First-principles data

## FePS (space group #14)
DFT-r2SCAN results
position of the strongest infrared absorption band: 378 1/cm
integrated intensity of the strongest infrared absorption band: 964 km/mol
total infrared absorption intensity: 3014 km/mol
largest ωLO among the polar modes: 508 1/cm

## InPSTe2 (space group #44), at a pressure of 0.5 GPa
OFR2 results
calculated Eg: 0.00 eV

## Ba3P3Pd2 (space group #63)
r2SCAN+rVV10 results
electron occupation of the 5p subshell per barium atom: 6.0
DOS-weighted average of E − EF over occupied Ba 5p states: -13.28 eV
electron occupation of the 4d subshell per palladium atom: 9.4
DOS-weighted average of E − EF over occupied Pd 4d states: -2.82 eV
electron occupation of the 3p subshell per phosphorus atom: 4.3
DOS-weighted average of E − EF over occupied P 3p states: -2.53 eV

## NPtV2 (space group #194)
r2SCAN+SOC results
vanadium orbital moment m_orb for S ∥ c: -0.001 μ_B

## NiGe on In2AsP(110)
DFT-r2SCAN results
γ_int: 0.82 J m-2

## ilmenite-type NaNbO3, biaxially strained by -1% in the (0001) plane
DFT-r2SCAN results
frequency of the lowest Γ-point optical mode (negative values denote imaginary frequencies): 165.2 1/cm
average high-frequency dielectric constant: 3.742
directionally averaged long-wavelength refractive index: 1.934
birefringence Δn (ne − no): -0.380

## Au2CoZn5 (space group #139)
DFT-r2SCAN results
Co-3d N(EF) per eV per Co atom: 0.45
Au-5d N(EF) per eV per Au atom: 0.050
Zn-3d N(EF) per eV per Zn atom: 0.006

## AgCuIrMg3Y3 (space group #143), C_i^{×} center, 27-atom host supercell
DFT-r2SCAN results
maximum host-atom displacement: 0.252 Å